DFT results

Pd2PtCo (Pmm2); PBEsol; cell volume V (4 atoms): 55.29 Å³
ordered Ga0.75In0.25N (P3m1); SevenNet-0+D3(BJ) (machine-learned potential); cell volume V (8 atoms): 100.2 Å³